First-principles data

compound; symmetry; case; theory; theoretical E_gap [eV]; measured
B2O12Pd3Zn6; Cmmm; -; HSE06; 2.30; -
Mg2O8Pd3; C2/m; -; HSE06; 2.71; -
ordered Sc3Te0.5Se0.5; Amm2; +3% biaxial strain in the (001) plane, other dimensions held; HISS+SOC; 0.00; -
O5TiU; C2/c; -; HSE06; 3.53; -
LiS4SbSn; Imma; -; r²SCAN; 0.13; -
ordered In1.5Ga0.5NAs; Cm; -1% biaxial strain in the (010) plane; revM11; 4.39; -
CsBaFe2Cl8; C2/m; -; r2SCAN+U+rVV10; 0.00; -
Na3S8SnU3; R-3m; -; HSE06; 0.70; -
baria (BaO); P42/mnm; -; DSH; 4.34; BaO (Fm-3m): band gap = 4.2 eV (single crystal)
ordered MgGa1.5Al1.5; Pmmm; -; r²SCAN; 0.00; -
Pd2InPb3; Fmm2; -; HSEsol; 0.00; -
Ni5P2Sr; Immm; -; r²SCAN; 0.00; -